Calculated properties

formula	space group	method	result
YSc4InN6	Cm, #8	DFT-r2SCAN	unit cell volume 293.3 Å³; number of atoms in the cell 24
Hf2ZrScAl6	C2, #5	DFT-r2SCAN	unit-cell volume (Z = 4) 734.4 Å³
LiMoP	Pmmn, #59	DFT-r2SCAN	cell volume V 94.32 Å³; number of formula units Z 2
La3Ga5O12	Ia-3d	DFT-HSE06	conventional cell volume 2026 Å³; number of atoms in the cell 160
MgPb3S3Se	Amm2, #38	DFT-HSE06	conventional cell volume 403.0 Å³; number of atoms in the cell 16; volume per atom 25.18 Å³
B4SbP3	P-43m, #215	PBE+D3(BJ)	unit-cell volume (8 atoms) 102.8 Å³; volume per atom 12.85 Å³
Ca16Cr15MoO48	P-1, #2	r2SCAN+U	cell volume (80 atoms) 848.0 Å³
Zn3BeTe4	P-43m, #215	r2SCAN+rVV10	cell volume (Z = 1) 213.8 Å³
PtP2	C2/c, #15	DFT-HSE06	unit cell volume (12 atoms) 201.5 Å³
KBi3O6	R3, #146	DFT-r2SCAN	unit-cell volume (hexagonal axes, Z = 3) 503.7 Å³
LiCaV3MoO12	C2/m, #12	r2SCAN+rVV10	unit cell volume 864.7 Å³; number of formula units Z 4; volume per atom 12.01 Å³
Zr3NbN3	Cmcm, #63	r2SCAN+SOC	unit cell volume (Z = 4) 372.1 Å³
NbV3O8	Amm2, #38	r2SCAN+U	cell volume 252.0 Å³; number of atoms in the cell 24
A15 V3Ge	Pm-3n, #223	DFT-r2SCAN	unit cell volume (Z = 2) 106.2 Å³
In3Ga5P6As2	R3m, #160	GFN1-xTB (tight binding)	unit-cell volume (hexagonal axes) 1144 Å³; number of formula units Z 3; volume per atom 23.83 Å³
KNa3Pt4As4S8	P1, #1	r2SCAN+rVV10	conventional cell volume (20 atoms) 441.8 Å³
Li2SrSe2	P-3m1, #164	MACE-MPA-0 (machine-learned potential)	cell volume 118.7 Å³; number of formula units Z 1
Ta5Mo	Cmmm, #65	DFT-r2SCAN	unit cell volume 211.5 Å³; number of formula units Z 2
AgW(PO4)2	C2/m, #12	r2SCAN+U	unit cell volume (24 atoms) 343.0 Å³
Ra2TaMoO6	Fm-3m, #225	DFT-r2SCAN	cell volume (Z = 4) 570.8 Å³
SrNb6O16	Cm	r2SCANh	volume of the conventional unit cell (46 atoms) 594.8 Å³
K2BaI4	Pbam, #55	r2SCAN+rVV10	unit-cell volume (14 atoms) 650.4 Å³
SiGe	R3m	DFT-r2SCAN	unit cell volume (hexagonal axes) 512.3 Å³; number of atoms in the cell 24; volume per atom 21.34 Å³
alpha-PbO2-type GeO2	-	DFT-r2SCAN	unit cell volume 110.0 Å³; number of formula units Z 4; volume per atom 9.171 Å³